At the r²SCAN level, Ga4SnO7 (Pmn2_1) shows an electron Fröhlich coupling constant of 2.41, an electron-polaron binding energy Eb of 137 meV, a polaronic electron mass of 1.3 m_0, a Fröhlich polaron coupling constant for holes of 4.25, a hole polaron binding energy of 251 meV and a polaron-renormalised hole mass of 8.1 m_0.

According to r²SCAN, behoite (Be(OH)2) has an electron Fröhlich coupling constant of 1.67, an electron-polaron binding energy Eb of 191 meV, a polaronic electron mass of 0.74 m_0, a Fröhlich polaron coupling constant for holes of 4.51 and an average LO phonon energy of 112 meV.

According to r²SCAN, BaAg2O2 (I4_1/amd) has an electron Fröhlich coupling constant of 3.32, an electron-polaron binding energy Eb of 93 meV, a Fröhlich polaron coupling constant for holes of 3.02, a hole polaron binding energy of 88 meV, a polaron-renormalised hole mass of 2.6 m_0 and an average LO phonon energy of 27 meV.

At the r²SCAN level, SrMg3SiN4 (I4_1/a) shows an electron Fröhlich coupling constant of 1.60, an electron-polaron binding energy Eb of 83 meV, a polaronic electron mass of 0.45 m_0, a Fröhlich polaron coupling constant for holes of 4.57, a hole polaron binding energy of 251 meV and a polaron-renormalised hole mass of 9.1 m_0.

At the r2SCAN+rVV10 and r2SCAN level, 2H-WTe2 shows an electron Fröhlich coupling constant of 0.046, an electron-polaron binding energy Eb of 1.2 meV, a polaronic electron mass of 0.44 m_0 and an average LO phonon energy of 26 meV.

According to r2SCAN+rVV10 and r2SCAN, ordered CdTe0.5S0.5 (R3m) has an electron Fröhlich coupling constant of 0.364, an electron-polaron binding energy Eb of 10 meV, a polaronic electron mass of 0.11 m_0, a Fröhlich polaron coupling constant for holes of 0.823, a hole polaron binding energy of 23 meV and a polaron-renormalised hole mass of 0.68 m_0.

At the r²SCAN level, Ba2Zn2ClF7 (P2_1/m) shows an electron Fröhlich coupling constant of 4.76, an electron-polaron binding energy Eb of 174 meV, a polaronic electron mass of 1.9 m_0 and an average LO phonon energy of 34 meV.

According to r²SCAN, Ca2Ga2O5 (Ima2) has an electron Fröhlich coupling constant of 1.68, an electron-polaron binding energy Eb of 116 meV, a polaronic electron mass of 0.46 m_0, a Fröhlich polaron coupling constant for holes of 3.86, a hole polaron binding energy of 280 meV and an average LO phonon energy of 68 meV.

At the r²SCAN level, Cs2NaInF6 (Fm-3m) shows an electron Fröhlich coupling constant of 4.32, an electron-polaron binding energy Eb of 165 meV, a polaronic electron mass of 1.6 m_0 and an average LO phonon energy of 36 meV.

According to r²SCAN, Dy3CuSiSe7 (P6_3) has an electron Fröhlich coupling constant of 1.31, an electron-polaron binding energy Eb of 29 meV, a polaronic electron mass of 0.82 m_0, a Fröhlich polaron coupling constant for holes of 1.57, a hole polaron binding energy of 34 meV and a polaron-renormalised hole mass of 1.1 m_0.

According to r²SCAN, scheelite-type LuVO4 (I41/a) has an electron Fröhlich coupling constant of 3.48, an electron-polaron binding energy Eb of 231 meV, a polaronic electron mass of 5.5 m_0, a Fröhlich polaron coupling constant for holes of 3.87, a hole polaron binding energy of 258 meV and a polaron-renormalised hole mass of 9.7 m_0.

At the r2SCAN+rVV10 and r2SCAN level, SrAg2SnSe2S2 (C2) shows an electron Fröhlich coupling constant of 1.09, an electron-polaron binding energy Eb of 21 meV, a polaronic electron mass of 0.33 m_0, a Fröhlich polaron coupling constant for holes of 1.31, a hole polaron binding energy of 26 meV and a polaron-renormalised hole mass of 0.49 m_0.